Simulation summary

Zn5Ge (C2/m, #12)
functional: PET-OMat-S (machine-learned potential)
volume of the unit cell (12 atoms): 192.6 Å³